Calculated properties

With r2SCAN+rVV10, we obtain for Cs$_3$YBi$_2$S$_6$ (space group C2/m, No. 12) an energy above hull (E$_{hull}$) of 0.0 meV atom⁻¹, a crystal binding energy relative to isolated atoms of 3.87 eV per atom, a density ρ of 5.13 g/cm^3 and a spin-orbit-corrected formation energy per atom of -1.293 eV per atom. Calculations on Ca2VF8 (space group C2/m) with r2SCAN+U yield an energy above hull (E$_{hull}$) of 0.0 meV atom⁻¹ and a density ρ of 3.26 g/cm^3. Calculations on Tl$_2$SiS$_3$ (space group C2/m, No. 12) with r2SCAN+rVV10 yield an energy above hull (E$_{hull}$) of 5 meV atom⁻¹, a crystal binding energy relative to isolated atoms of 3.81 eV per atom, a density ρ of 5.67 g/cm^3 and a spin-orbit-corrected formation energy per atom of -0.635 eV per atom. In experiments on Tl2SiS3 (triclinic, P-1), the density is 5.62 g/cm³ (experimental density). With r²SCAN, we obtain for VRhSn (space group F$\bar{4}$3m, No. 216) an energy above hull (E$_{hull}$) of 69 meV atom⁻¹, a crystal binding energy relative to isolated atoms of 4.80 eV per atom, a density ρ of 8.32 g/cm^3 and a spin-orbit-corrected formation energy per atom of -0.339 eV per atom. With r2SCAN+rVV10, we obtain for Ca$_2$SnI$_6$ (space group P$\bar{3}$1m, No. 162) an energy above hull (E$_{hull}$) of 0.0 meV atom⁻¹, a crystal binding energy relative to isolated atoms of 3.25 eV per atom, a density ρ of 4.38 g/cm^3 and a spin-orbit-corrected formation energy per atom of -1.388 eV per atom. Calculations on magnesium metavanadate (space group P2$_1$, No. 4) with r²SCAN yield an energy above hull (E$_{hull}$) of 111 meV atom⁻¹, a crystal binding energy relative to isolated atoms of 5.69 eV per atom and a density ρ of 3.66 g/cm^3. With r²SCAN, we obtain for lanthanum fluoride molybdate (space group C2/m, No. 12) an energy above hull (E$_{hull}$) of 29 meV atom⁻¹, a crystal binding energy relative to isolated atoms of 6.16 eV per atom and a density ρ of 4.05 g/cm^3. With r2SCAN+rVV10, we obtain for Na3CrTi2Te6 (space group C2/m) an energy above hull (E$_{hull}$) of 17 meV atom⁻¹, a crystal binding energy relative to isolated atoms of 3.55 eV per atom and a density ρ of 5.13 g/cm^3. Calculations on ScHS (space group P-6m2) with r²SCAN yield an energy above hull (E$_{hull}$) of 0.0 meV atom⁻¹, a crystal binding energy relative to isolated atoms of 4.67 eV per atom and a density ρ of 3.47 g/cm^3. Calculations on Na$_4$CdSi$_2$Se$_6$ (space group C2, No. 5) with r²SCAN yield an energy above hull (E$_{hull}$) of 0.0 meV atom⁻¹, a crystal binding energy relative to isolated atoms of 3.31 eV per atom and a density ρ of 3.89 g/cm^3. Calculations on SrAg$_2$Br$_4$ (space group C2/m, No. 12) with r2SCAN+rVV10 yield an energy above hull (E$_{hull}$) of 64 meV atom⁻¹, a crystal binding energy relative to isolated atoms of 3.25 eV per atom and a density ρ of 4.78 g/cm^3. With r2SCAN+U, we obtain for sarrabusite (Pb$_5$Cu(SeO$_3$)$_4$Cl$_4$) an energy above hull (E$_{hull}$) of 0.0 meV atom⁻¹, a density ρ of 6.17 g/cm^3 and a spin-orbit-corrected formation energy per atom of -1.137 eV per atom. In experiments on it, the density is 6.011 g/cm³ (sarrabusite, monoclinic, calculated from X-ray cell). With r²SCAN, we obtain for Na$_3$PaNp$_3$S$_8$ (space group R$\bar{3}$m, No. 166) an energy above hull (E$_{hull}$) of 22 meV atom⁻¹, a crystal binding energy relative to isolated atoms of 5.01 eV per atom, a density ρ of 5.45 g/cm^3 and a spin-orbit-corrected formation energy per atom of -1.857 eV per atom. Calculations on KHgCl$_3$ (space group C2/m, No. 12) with r2SCAN+rVV10 yield an energy above hull (E$_{hull}$) of 37 meV atom⁻¹, a crystal binding energy relative to isolated atoms of 2.54 eV per atom, a density ρ of 4.07 g/cm^3 and a spin-orbit-corrected formation energy per atom of -1.418 eV per atom. Experimentally, KHgCl3 (phase not stated) has a formation enthalpy of -671.1 kJ/mol. Calculations on Ba2GaAsTe5 (space group Cmc21) with r2SCAN+rVV10 yield an energy above hull (E$_{hull}$) of 42 meV atom⁻¹, a crystal binding energy relative to isolated atoms of 3.61 eV per atom, a density ρ of 5.72 g/cm^3 and a spin-orbit-corrected formation energy per atom of -1.043 eV per atom. Calculations on Cs3BiSb2O6 (space group P-3m1) with r²SCAN yield an energy above hull (E$_{hull}$) of 11 meV atom⁻¹, a crystal binding energy relative to isolated atoms of 3.77 eV per atom, a density ρ of 5.70 g/cm^3 and a spin-orbit-corrected formation energy per atom of -1.519 eV per atom. Calculations on LiTl$_2$LaCl$_6$ (space group P2$_1$/c, No. 14) with r2SCAN+rVV10 yield an energy above hull (E$_{hull}$) of 58 meV atom⁻¹, a crystal binding energy relative to isolated atoms of 3.86 eV per atom, a density ρ of 4.59 g/cm^3 and a spin-orbit-corrected formation energy per atom of -1.980 eV per atom. Calculations on CdGa$_2$Br$_2$Cl$_2$ (space group C2/m, No. 12) with r2SCAN+rVV10 yield an energy above hull (E$_{hull}$) of 115 meV atom⁻¹, a crystal binding energy relative to isolated atoms of 2.73 eV per atom and a density ρ of 4.14 g/cm^3. Calculations on lutetium titanate (space group C2/m, No. 12) with r²SCAN yield an energy above hull (E$_{hull}$) of 21 meV atom⁻¹, a crystal binding energy relative to isolated atoms of 7.04 eV per atom and a density ρ of 5.94 g/cm^3. When Lu2Ti2O7 (Fd-3m) is measured, the density is 7290 kg/m³, or 7.29 g/cm³. Calculations on Ag$_2$CrO$_5$ (space group C2/c, No. 15) with r²SCAN yield an energy above hull (E$_{hull}$) of 82 meV atom⁻¹, a crystal binding energy relative to isolated atoms of 3.88 eV per atom and a density ρ of 5.14 g/cm^3. Calculations on Cm2Sn2O7 (space group Fd-3m) with r²SCAN yield an energy above hull (E$_{hull}$) of 0.0 meV atom⁻¹, a crystal binding energy relative to isolated atoms of 5.79 eV per atom, a density ρ of 9.46 g/cm^3, a total magnetic moment of 0.00 μB per formula unit and a spin-orbit-corrected formation energy per atom of -2.687 eV per atom. Calculations on NaBiMoReO8 (space group I-4) with r2SCAN+U yield an energy above hull (E$_{hull}$) of 75 meV atom⁻¹, a density ρ of 6.63 g/cm^3 and a spin-orbit-corrected formation energy per atom of -1.819 eV per atom. With r²SCAN, we obtain for Ca2CeHfN4 (space group P2/m) an energy above hull (E$_{hull}$) of 33 meV atom⁻¹, a crystal binding energy relative to isolated atoms of 5.84 eV per atom, a density ρ of 6.61 g/cm^3 and a spin-orbit-corrected formation energy per atom of -1.638 eV per atom. With r²SCAN, we obtain for Ca2UH8 (space group Immm) an energy above hull (E$_{hull}$) of 0.0 meV atom⁻¹, a crystal binding energy relative to isolated atoms of 3.12 eV per atom, a density ρ of 4.93 g/cm^3 and a spin-orbit-corrected formation energy per atom of -0.550 eV per atom.